formula & symmetry & case & theory & proportion of lattice thermal conductivity due to interband phonon tunnelling at 300 K (Boltzmann transport, machine-learned interatomic potential) [%] & 4ph share of the total scattering rate of heat-carrying phonons at 300 K (phonon BTE with an ML potential) [%] & phonon mean free path at 50% cumulative lattice thermal conductivity at 300 K (BTE, machine-learning potential) [nm] & lattice thermal conductivity along the a axis at 300 K from the Boltzmann transport equation with a machine learning interatomic potential [W m⁻¹ K⁻¹] & MLIP-based phonon thermal conductivity in the b direction at 300 K from Boltzmann transport theory [W m⁻¹ K⁻¹] & lattice thermal conductivity along [001] at 300 K obtained by solving the BTE with MLIP force constants [W m⁻¹ K⁻¹] \\
\hline
Ge$_2$Te$_3$ & R$\bar{3}$, rhombohedral & temperature: 300 & Boltzmann equation in PET-MAD, on a structure that the potential relaxed and DFT didn't & 7.00 & 14.0 & 16.6 & 1.24 & 1.24 & 0.30 \\
CuGaSe$_2$ & P$\bar{4}$m2, tetragonal & temperature: 300 & Boltzmann equation in PET-MAD, on a structure that the potential relaxed and DFT didn't & 1.05 & 14.8 & 140.8 & 7.61 & 7.61 & 6.56 \\
CuBS2 & I-42d & temperature: 300 & Boltzmann equation in PET-MAD, on a structure that the potential relaxed and DFT didn't & 2.47 & 11.9 & 162.5 & 9.68 & 9.68 & 11.38 \\
ZnGa$_2$GeN$_4$ & Pmn2$_1$, orthorhombic & temperature: 300 & Boltzmann equation in PET-MAD, on a structure that the potential relaxed and DFT didn't & 0.26 & 4.2 & 524.1 & 92.59 & 95.21 & 92.37 \\